According to GFN1-xTB (tight binding), Al₅Ga₃P₄As₄ (Cm, no. 8) has a unit cell volume of 750.3 Å³ and a number of formula units Z of 2.
At the r²SCAN+U level, CaCo₃Pd₄O₁₂ (Im-3, no. 204) shows a cell volume V of 422.8 Å³, a number of formula units Z of 2 and a volume per atom of 10.57 Å³.